First-principles data

| compound | symmetry | functional | real part of the dielectric constant at a wavelength of 633 nm | imaginary part of the dielectric function at 633 nm |
|---|---|---|---|---|
| Ir2Ta | C2/m, #12 | DFT-r2SCAN | 14 | 30 |